First-principles data

SnNi2Ce2 (space group Immm)
functional: r²SCAN
energy above hull: 53 meV/atom
cohesive energy: 4.60 eV/atom
states at Fermi level: 1.20 per eV per atom
unenhanced Sommerfeld coefficient: 14.15 mJ/(mol K²)
density: 8.12 g/cm³
formation energy with spin-orbit coupling: -0.502 eV/atom